tetragonal zinc gold indium telluride Zn2AuInTe4 [I-4], temperature: 600, bands: hse06, carriers: holes, doping: 19
functional: strained cells' stresses (r2SCAN+rVV10)
longitudinal elastic modulus (AMSET input): 79 GPa

orthorhombic Cd2SbAs [Pca21], temperature: 600, carriers: electrons, doping: 19
functional: strained cells' stresses (r2SCAN+rVV10)
longitudinal elastic modulus (AMSET input): 87 GPa

monoclinic Ag2Ga2SeS3 [C2]
functional: strained cells' stresses (r2SCAN)
longitudinal elastic modulus (AMSET input): 90 GPa

Zn3TeS2 [Cc]
functional: strained cells' stresses (r2SCAN)
longitudinal elastic modulus (AMSET input): 109 GPa